First-principles data

With DFT (PBEsol), we obtain for Al2ZnMgSr (space group #119) (on the lattice of SrMgZnGa2) a ρλ figure of merit for c-axis transport of 10.94 10⁻¹⁶ Ω m².